With r2SCAN, we obtain for tetragonal Y2Pd4CuAs3 (P-4m2) an energy above the hull (EAH) of 91 meV/atom, a cohesive energy of 4.54 eV per atom, a Fermi-level density of states of 0.41 per eV per atom, a band value of the electronic specific heat coefficient of 9.6 mJ/(mol K²) and a mass per unit volume of 8.20 g/cc.

Calculations on ScCu2Al2 (I4/mmm) with r2SCAN yield an energy above the hull (EAH) of 91 meV/atom, a cohesive energy of 4.15 eV per atom, a Fermi-level density of states of 0.47 per eV per atom, a band value of the electronic specific heat coefficient of 5.60 mJ/(mol K²) and a mass per unit volume of 4.72 g/cc.

Calculations on monoclinic Ce2NpZrN4 (P2/m) with r2SCAN yield an energy above the hull (EAH) of 5 meV/atom, a cohesive energy of 6.39 eV per atom, a Fermi-level density of states of 0.72 per eV per atom, a band value of the electronic specific heat coefficient of 13.60 mJ/(mol K²), a mass per unit volume of 9.39 g/cc and a formation energy per atom including spin-orbit coupling of -1.751 eV per atom.

Calculations on monoclinic ZrTi3Nb (C2/m) with r2SCAN yield an energy above the hull (EAH) of 97 meV/atom, a cohesive energy of 5.14 eV per atom, a Fermi-level density of states of 1.34 per eV per atom, a band value of the electronic specific heat coefficient of 15.80 mJ/(mol K²) and a mass per unit volume of 5.81 g/cc.

With r2SCAN, we obtain for tetragonal CoPt9Ga2 (P4/mmm) an energy above the hull (EAH) of 23 meV/atom, a cohesive energy of 5.47 eV per atom, a Fermi-level density of states of 0.71 per eV per atom, a band value of the electronic specific heat coefficient of 20.2 mJ/(mol K²), a mass per unit volume of 18.27 g/cc and a formation energy per atom including spin-orbit coupling of -0.314 eV per atom.

Calculations on orthorhombic YNi12B6 (Cmc2_1) with r2SCAN yield an energy above the hull (EAH) of 0.0 meV/atom, a cohesive energy of 5.51 eV per atom, a Fermi-level density of states of 0.45 per eV per atom, a band value of the electronic specific heat coefficient of 19.9 mJ/(mol K²) and a mass per unit volume of 7.56 g/cc.

With r2SCAN, we obtain for orthorhombic NbWB3 (Cmcm) an energy above the hull (EAH) of 0.0 meV/atom, a cohesive energy of 7.20 eV per atom, a Fermi-level density of states of 0.31 per eV per atom, a band value of the electronic specific heat coefficient of 3.65 mJ/(mol K²), a mass per unit volume of 10.63 g/cc and a formation energy per atom including spin-orbit coupling of -0.596 eV per atom.

Calculations on monoclinic KCr2TiO8 (C2/m) with r2SCAN+U yield an energy above the hull (EAH) of 61 meV/atom, a Fermi-level density of states of 0.16 per eV per atom, a band value of the electronic specific heat coefficient of 4.6 mJ/(mol K²) and a mass per unit volume of 2.86 g/cc.

With r2SCAN, we obtain for Pr4Pd10In21 (C2/m) an energy above the hull (EAH) of 0.0 meV/atom, a Fermi-level density of states of 0.31 per eV per atom, a band value of the electronic specific heat coefficient of 25.9 mJ/(mol K²) and a mass per unit volume of 8.91 g/cc.

With r2SCAN, we obtain for monoclinic Li3CuP3 (C2/m) an energy above the hull (EAH) of 10 meV/atom, a cohesive energy of 3.25 eV per atom, a Fermi-level density of states of 0.18 per eV per atom, a band value of the electronic specific heat coefficient of 2.94 mJ/(mol K²) and a mass per unit volume of 2.82 g/cc.

With r2SCAN, we obtain for tetragonal TaCuSn2 (P4/nmm) an energy above the hull (EAH) of 188 meV/atom, a cohesive energy of 4.43 eV per atom, a Fermi-level density of states of 0.29 per eV per atom, a band value of the electronic specific heat coefficient of 2.72 mJ/(mol K²), a mass per unit volume of 10.78 g/cc and a formation energy per atom including spin-orbit coupling of 0.161 eV per atom.

With r2SCAN, we obtain for Li2UTi2S6 (C2/m) an energy above the hull (EAH) of 43 meV/atom, a cohesive energy of 4.89 eV per atom, a Fermi-level density of states of 0.36 per eV per atom, a band value of the electronic specific heat coefficient of 9.5 mJ/(mol K²), a mass per unit volume of 4.20 g/cc and a formation energy per atom including spin-orbit coupling of -1.642 eV per atom.

With r2SCAN, we obtain for orthorhombic Ba6Au3O (Cmc2_1) an energy above the hull (EAH) of 19 meV/atom, a cohesive energy of 3.56 eV per atom, a Fermi-level density of states of 0.80 per eV per atom, a band value of the electronic specific heat coefficient of 18.9 mJ/(mol K²), a mass per unit volume of 6.01 g/cc and a formation energy per atom including spin-orbit coupling of -1.030 eV per atom.

With r2SCAN, we obtain for monoclinic Nb8V2W (C2/m) an energy above the hull (EAH) of 53 meV/atom, a cohesive energy of 6.23 eV per atom, a Fermi-level density of states of 1.06 per eV per atom, a band value of the electronic specific heat coefficient of 27.4 mJ/(mol K²), a mass per unit volume of 9.06 g/cc and a formation energy per atom including spin-orbit coupling of 0.021 eV per atom.

Calculations on Mo2Mn3Fe (P63/mmc) with r2SCAN yield an energy above the hull (EAH) of 144 meV/atom, a cohesive energy of 4.12 eV per atom, a Fermi-level density of states of 0.75 per eV per atom, a band value of the electronic specific heat coefficient of 10.62 mJ/(mol K²) and a mass per unit volume of 8.86 g/cc.

Calculations on monoclinic BaSbF (P2_1/m) with r2SCAN+rVV10 yield an energy above the hull (EAH) of 70 meV/atom, a cohesive energy of 4.46 eV per atom, a Fermi-level density of states of 0.09 per eV per atom, a band value of the electronic specific heat coefficient of 0.63 mJ/(mol K²), a mass per unit volume of 5.35 g/cc and a formation energy per atom including spin-orbit coupling of -2.494 eV per atom.

With r2SCAN, we obtain for hexagonal Cu6ZnGa (P-6m2) an energy above the hull (EAH) of 0.0 meV/atom, a cohesive energy of 3.55 eV per atom, a Fermi-level density of states of 0.29 per eV per atom, a band value of the electronic specific heat coefficient of 5.44 mJ/(mol K²) and a mass per unit volume of 8.93 g/cc.

With r2SCAN, we obtain for NbNiCu (Immm) an energy above the hull (EAH) of 55 meV/atom, a cohesive energy of 5.08 eV per atom, a Fermi-level density of states of 0.70 per eV per atom, a band value of the electronic specific heat coefficient of 4.95 mJ/(mol K²) and a mass per unit volume of 9.07 g/cc.

Calculations on tetragonal PtGe4 (P4/nbm) with r2SCAN yield an energy above the hull (EAH) of 223 meV/atom, a cohesive energy of 4.22 eV per atom, a Fermi-level density of states of 0.37 per eV per atom, a band value of the electronic specific heat coefficient of 4.35 mJ/(mol K²), a mass per unit volume of 9.01 g/cc and a formation energy per atom including spin-orbit coupling of 0.022 eV per atom.

Calculations on MoPd6In (P4/mmm) with r2SCAN yield an energy above the hull (EAH) of 28 meV/atom, a cohesive energy of 4.34 eV per atom, a Fermi-level density of states of 0.43 per eV per atom, a band value of the electronic specific heat coefficient of 8.24 mJ/(mol K²) and a mass per unit volume of 11.42 g/cc.

With r2SCAN, we obtain for tetragonal ZrPd5Zn4 (P4/mmm) an energy above the hull (EAH) of 35 meV/atom, a cohesive energy of 3.81 eV per atom, a Fermi-level density of states of 0.37 per eV per atom, a band value of the electronic specific heat coefficient of 8.8 mJ/(mol K²) and a mass per unit volume of 9.96 g/cc.

With r2SCAN, we obtain for tetragonal YRe4Si2 (P4_2/mnm) an energy above the hull (EAH) of 0.0 meV/atom, a cohesive energy of 6.75 eV per atom, a Fermi-level density of states of 0.49 per eV per atom, a band value of the electronic specific heat coefficient of 8.05 mJ/(mol K²), a mass per unit volume of 13.23 g/cc and a formation energy per atom including spin-orbit coupling of -0.500 eV per atom.

With r2SCAN, we obtain for tetragonal Ca2Ni3PtGe4 (P-4m2) an energy above the hull (EAH) of 18 meV/atom, a cohesive energy of 4.54 eV per atom, a Fermi-level density of states of 0.43 per eV per atom, a band value of the electronic specific heat coefficient of 10.1 mJ/(mol K²) and a mass per unit volume of 7.41 g/cc.

Calculations on Ac2RhSi3 (Fmmm) with r2SCAN yield an energy above the hull (EAH) of 7 meV/atom, a cohesive energy of 5.31 eV per atom, a Fermi-level density of states of 0.28 per eV per atom, a band value of the electronic specific heat coefficient of 4.02 mJ/(mol K²), a mass per unit volume of 7.55 g/cc and a formation energy per atom including spin-orbit coupling of -0.895 eV per atom.

Calculations on cubic AuBi2 (Fm-3m) with r2SCAN+rVV10 yield an energy above the hull (EAH) of 34 meV/atom, a cohesive energy of 2.94 eV per atom, a Fermi-level density of states of 0.27 per eV per atom, a band value of the electronic specific heat coefficient of 1.92 mJ/(mol K²), a mass per unit volume of 11.97 g/cc and a formation energy per atom including spin-orbit coupling of 0.083 eV per atom.

Calculations on LiCaSi2 (Pnma) with r2SCAN yield an energy above the hull (EAH) of 0.0 meV/atom, a cohesive energy of 3.70 eV per atom, a Fermi-level density of states of 0.35 per eV per atom, a band value of the electronic specific heat coefficient of 3.28 mJ/(mol K²) and a mass per unit volume of 2.13 g/cc.

Calculations on rhombohedral Gd5Fe2B6 (R-3m) with r2SCAN yield an energy above the hull (EAH) of 0.0 meV/atom, a cohesive energy of 5.53 eV per atom, a Fermi-level density of states of 0.51 per eV per atom, a band value of the electronic specific heat coefficient of 15.5 mJ/(mol K²) and a mass per unit volume of 7.86 g/cc.

Calculations on MgAgAl (Imma) with r2SCAN yield an energy above the hull (EAH) of 15 meV/atom, a cohesive energy of 2.86 eV per atom, a Fermi-level density of states of 0.21 per eV per atom, a band value of the electronic specific heat coefficient of 1.50 mJ/(mol K²) and a mass per unit volume of 4.88 g/cc.

With r2SCAN, we obtain for hexagonal Pd6AlSb2 (P-62m) an energy above the hull (EAH) of 0.0 meV/atom, a cohesive energy of 4.29 eV per atom, a Fermi-level density of states of 0.18 per eV per atom, a band value of the electronic specific heat coefficient of 3.78 mJ/(mol K²), a mass per unit volume of 10.2 g/cc and a formation energy per atom including spin-orbit coupling of -0.583 eV per atom.

With r2SCAN, we obtain for TiNb2Pd8 (C2/m) an energy above the hull (EAH) of 83 meV/atom, a cohesive energy of 5.01 eV per atom, a Fermi-level density of states of 0.57 per eV per atom, a band value of the electronic specific heat coefficient of 14.7 mJ/(mol K²) and a mass per unit volume of 10.63 g/cc.

With r2SCAN, we obtain for cubic Nb6MoPt (Pm-3) an energy above the hull (EAH) of 42 meV/atom, a cohesive energy of 6.48 eV per atom, a Fermi-level density of states of 1.00 per eV per atom, a band value of the electronic specific heat coefficient of 18.88 mJ/(mol K²), a mass per unit volume of 10.08 g/cc and a formation energy per atom including spin-orbit coupling of -0.247 eV per atom.

With r2SCAN, we obtain for Nb3Se4 (C2/m) an energy above the hull (EAH) of 56 meV/atom, a cohesive energy of 5.17 eV per atom, a Fermi-level density of states of 0.24 per eV per atom, a band value of the electronic specific heat coefficient of 3.92 mJ/(mol K²) and a mass per unit volume of 6.89 g/cc. In experiments on Nb3Se4 (P63/m), the Sommerfeld coefficient is 21.42 mJ/(mol K²).